PET-OMAD-S (machine-learned potential) run on ZrSi2 (Cmcm) finished: cell volume V (Z = 4) = 195.6 Å³, volume per atom = 16.30 Å³
PBE run on GaBP2 (P-4m2, No. 115) finished: cell volume V = 64.58 Å³, number of atoms in the cell = 4
HSE06 run on YInW2O8 (P-3m1, No. 164) finished: cell volume V (Z = 1) = 240.1 Å³
r2SCAN run on ordered In0.2Al0.8P0.5Sb0.2As0.3 (Cm, No. 8) finished: cell volume V = 950.2 Å³, number of atoms in the cell = 40, volume per atom = 23.75 Å³
SCAN run on SrB6 (Pm-3m) finished: cell volume V = 73.10 Å³, number of atoms in the cell = 7, volume per atom = 10.44 Å³
r2SCAN run on Sr13Ir2 (P-1, No. 2) finished: cell volume V = 734.2 Å³, number of atoms in the cell = 15
PBE0 run on Ba3Nb6Si4O26 (P31m, No. 157) finished: cell volume V = 551.5 Å³, number of atoms in the cell = 39
PET-OMat-S (machine-learned potential) run on Cu3Au-type TiPt3 finished: cell volume V (Z = 1) = 61.39 Å³
HISS run on CaCrOTe (Pmn21, No. 31) (remark: doubtful: it relaxed to a cell whose proportions differ from the given one's by over 8%) finished: cell volume V = 356.1 Å³, number of atoms in the cell = 16, volume per atom = 22.26 Å³
PBEsol run on ordered Mg0.5Cd0.5SnSb2 (I-4, No. 82) finished: cell volume V (16 atoms) = 549.6 Å³, volume per atom = 34.35 Å³
HSE06 run on ZrTi2C (Cmmm, No. 65) finished: cell volume V = 126.2 Å³, number of formula units Z = 2
PBE run on fluorite MgF2 finished: cell volume V = 124.2 Å³, number of atoms in the cell = 12
r2SCAN run on Cu2ZnSiO4 (C2/c, No. 15) finished: cell volume V = 326.4 Å³, number of formula units Z = 4
PBEsol run on modderite (CoAs) finished: cell volume V (Z = 4) = 102.9 Å³, volume per atom = 12.87 Å³
HSE06 run on ScCoMnGe2 (F222, No. 22) (remark: doubtful) finished: cell volume V (Z = 4) = 329.0 Å³, volume per atom = 16.45 Å³
r²SCAN+rVV10 run on C8H7Cl2N3S (P-1, No. 2) finished: cell volume V (Z = 2) = 499.4 Å³
r2SCAN run on LiY2AsO6 (P21/c, No. 14) finished: cell volume V = 214.6 Å³, number of atoms in the cell = 20
r²SCAN+U run on MgV2O3 (Immm, No. 71) finished: cell volume V (12 atoms) = 118.1 Å³
r²SCAN+rVV10 run on SnB2O3Cl2 (P31m, No. 157) finished: cell volume V (Z = 1) = 103.7 Å³
PBE run on TaNb2WO8 (P-1, No. 2) finished: cell volume V = 141.8 Å³, number of atoms in the cell = 12
HSE06 run on La2PtSi2Ge (Pmm2, No. 25) finished: cell volume V = 133.4 Å³, number of atoms in the cell = 6
HISS run on Ti2Cu3 (I4/mmm) (remark: doubtful) finished: cell volume V (10 atoms) = 140.0 Å³
r2SCAN run on Mg2CdZnTe4 (Cm, No. 8) finished: cell volume V = 525.3 Å³, number of formula units Z = 2
PBE run on SiC (R-3m, No. 166) finished: cell volume V (hexagonal axes, Z = 6) = 133.1 Å³